KNaBe2F6 [P1, no. 1] by r²SCAN+rVV10 → unit-cell volume (10 atoms) 134.8 Å³, volume per atom 13.48 Å³
BaV2O5(SeO3) [Pnma] by vdW-DF-cx → unit-cell volume 667.2 Å³, number of formula units Z 4, volume per atom 13.90 Å³
Ni3AuSn2 [P6/mmm, no. 191] by DFT-PBEsol → unit-cell volume (Z = 1) 98.23 Å³
Hf4O [Cmce, no. 64] by DFT-r2SCAN → unit-cell volume (Z = 4) 364.8 Å³
Li2B2S5 [Cmcm, no. 63] by DFT-r2SCAN → unit-cell volume (Z = 4) 714.2 Å³
SrZnBr4 [I4_1/a, no. 88] by DFT-r2SCAN → unit-cell volume 725.0 Å³, number of formula units Z 4
InScO2 [R-3m, no. 166] by optB86b-vdW → unit-cell volume (hexagonal axes, 12 atoms) 185.2 Å³, volume per atom 15.43 Å³
Ac2Ir2In [C2/c, no. 15] by DFT-r2SCAN → unit-cell volume 513.4 Å³, number of formula units Z 4
Y6AgIn5 [Cmmm, no. 65] by DFT-r2SCAN → unit-cell volume (Z = 2) 627.6 Å³
Mn3ZnGe2 [P6/mmm, no. 191] by DFT-PBEsol → unit-cell volume 86.57 Å³, number of formula units Z 1
Ba2CeMoO6 [I4/m, no. 87] by r²SCAN+U → unit-cell volume 308.2 Å³, number of formula units Z 2
ZrSnTaSe4Te2 [Cm, no. 8] by BEEF-vdW → unit-cell volume (Z = 2) 536.7 Å³